## Mn₂ZnZr₃ in P4/mmm
r2SCAN results
remark: doubtful: it includes the strain energy of another functional's geometry
heat of formation: -0.02 eV atom⁻¹

## C30H28O4S4 in P-1
r²SCAN+rVV10 results
mean Bader effective charge QB of C: 0.07 e
mean Bader effective charge QB of H: 0.08 e
mean Bader effective charge QB of O: -1.17 e
mean Bader effective charge QB of S: 0.12 e

## C7H8O2 in P21/c
r²SCAN + spin-orbit coupling results
spin-splitting energy ΔE (VB): 0.00 meV
spin-splitting parameter α of the valence band: 0.00 eV Å
conduction band spin-splitting energy: 0.00 meV
linear spin-splitting coefficient of the conduction band: 0.00 eV Å

## I₃LiZn in P1̄
r²SCAN+rVV10 results
mean Bader effective charge QB of Li: 0.89 e
mean Bader effective charge QB of Zn: 0.81 e
mean Bader effective charge QB of I: -0.57 e

## AgCl₆Na₅ in C2/m
r2SCAN results
mean Bader effective charge QB of Na: 0.88 e
mean Bader effective charge QB of Ag: 0.61 e
mean Bader effective charge QB of Cl: -0.84 e

## wolframite InO₄Ta in P2/c
G₀W₀@r²SCAN results
calculated Eg^dir (G0W0, no excitonic effects): 5.94 eV

## AgLaSSe₂Sr in Cmcm
r²SCAN+rVV10 results
C11: 103 GPa
C12: 35.0 GPa
C13: 30.0 GPa
C22: 76.2 GPa
C23: 34.4 GPa
C33: 87.9 GPa

## LaOS(110)/praseodymium oxyselenide (0001) stack
r²SCAN+rVV10 results
work per unit area to separate the interface into two free surfaces: 0.82 J/m^2
shortest distance across the interface: 2.32 Å
dipole-induced potential shift at the interface: -0.70 eV

## Nb₇Ta₄ in P1̄
r2SCAN results
Drude plasma energy ħΩ_p: 6.55 eV
rms electron group velocity at EF: 4.75 ×10⁵ m/s
ρ0λ product: 5.97 ×10⁻¹⁶ Ω m²
minimum plasma energy ħω_p: 6.36 eV
largest principal plasma frequency: 6.72 eV
resistivity scaling figure of merit ρλ for the best axis: 5.68 ×10⁻¹⁶ Ω m²

## Ge₄Si₅Sn₃ in Cm, neutral silicon vacancy (VSi) (next to 1 Ge and 3 Sn), vs. pure elements, 24 atoms/cell
LDA results
remark: doubtful: it includes the strain energy of another functional's geometry
ΔEf: 1.09 eV

## N₃Tb₄Y in R3̄m
r2SCAN results
remark: 4f moments left out
site magnetic moment (max.): 0.28 μB
saturation magnetization: 0.00 T
magnitude of the spin polarisation P at the Fermi energy: 0.00 %
energy of the lowest non-ferromagnetic order relative to the ferromagnetic state: -10 meV per magnetic atom

## LaHfRh2 in Cmcm
r2SCAN results
ρλ figure of merit along the worst transport axis: 41.7 ×10⁻¹⁶ Ω m²

## Fe₅Sb₂ in Ibam
r²SCAN + spin-orbit coupling results
spin contribution to the magnetization: 1.48 T

## Si₅₆H₄₄ glass (at.%, mass density 1.948 g cm⁻³)
r²SCAN+rVV10 results
remark: a learned potential made the glass
scalar pressure P: 4.0 GPa

## BaSn₂ in P3̄m1, (0001)-oriented surface
r2SCAN results
WF: 1.52 eV

## Al₂MgRh₃ in P3̄m1
r2SCAN results
ρλ figure of merit along the worst transport axis: 19.5 ×10⁻¹⁶ Ω m²

## C₃Hf₂Nb in P6₃/mmc
r2SCAN results
net magnetic moment μ: 0.00 μ_B/atom

## LaNi₂Zn₃ in P6/mmm
r2SCAN results
mean Bader effective charge QB of La: 1.38 e
mean Bader effective charge QB of Ni: -0.49 e
mean Bader effective charge QB of Zn: -0.13 e

## SeTi in P6₃/mmc, under uniaxial strain of -0.5% in the [0001] direction
PBEsol+D3(BJ) results
minimum optical phonon frequency ω_min at the Γ point (imaginary modes negative): 186.2 cm^-1

## Ac₂BaTl₃ in P4/mmm
r2SCAN results
density of states at the Fermi energy including spin-orbit interaction: 0.72 per eV per atom

## Fm-3m Al(100) on I4/mmm Rb2HgO2(001)
r²SCAN+rVV10 with HSE06 band edges results
remark: this method failed a lab check: a barrier's change between two metals on one substrate
Schottky barrier to the conduction band: 2.65 eV
Schottky barrier to the valence band: 0.738 eV

## MnSe₄Zn₃ in I4̄2m
r2SCAN results
high-frequency edge of the phonon DOS: 246 cm^-1
highest LO phonon frequency at Γ: 246 cm^-1
average phonon wavenumber: 152 cm^-1
Debye temperature from the first moment of the phonon density of states: 292 K
widest phononic band gap: 0 cm^-1
energy of zero-point lattice vibrations: 28.3 meV/atom

## AlN₈Si₂Ti₄ in P6₃mc
r2SCAN results
solar absorptance αs (flat surface): 48 %
daylight transmittance at a film thickness of 200 nm: 12 %
555 nm reflectivity: 7 %

## Br₄₈Sb₁₅Tm in Cm, (110)-oriented surface
r²SCAN+rVV10 results
specific surface energy: 0.17 J/m^2

## KNb₂PS₁₀ in Pca2₁
r²SCAN+rVV10 results
mean atomic volume: 23.2 Å^3/atom

## junction between silver niobate and calcium hafnate, (001) orientation, at the in-plane lattice constant of KTaO₃
a dielectric-dependent hybrid + spin-orbit coupling results
remark: this method failed a lab check: barrier for electrons
band offset CBM(CaHfO₃) − CBM(AgNbO₃): 3.23 eV

## Ag₂AlLa₈ in C2/m
r2SCAN results
electronic density of states at the Fermi level N(EF): 0.98 per eV per atom

## 4H-SiC in P63mc, B on C's site next to B on C's site
r2SCAN results
remark: B_C–B_C(+4) may not be converged; at or just beyond a band edge in HSE06
(4+/+) defect level above the top of the valence band: -0.60 eV

## ordered AgInTe₁.₅S₀.₅ in C2
strained cells' levels (r²SCAN, without spin-orbit coupling) results
conduction-band deformation potential: 5.0 eV

## CeGdCu2O2Te2 in P4mm
r2SCAN results
electron band mass: 1.70 m0

## BaKPb₄ in F4̄3m
r2SCAN results
intensity reflection coefficient at 450 nm: 49 %
intensity reflection coefficient at 550 nm: 67 %
intensity reflection coefficient at 633 nm: 78 %
intensity reflection coefficient at 650 nm: 80 %

## MgN₂Ti in Pnma
r2SCAN results
linear pressure coefficient of Eg: -4.3 meV/GPa
calculated ∂Eg/∂(ln V): 0.74 eV
calculated slope of the minimum direct gap vs. ln(V/V0): 0.74 eV
bulk modulus −V(∂P/∂V): 174 GPa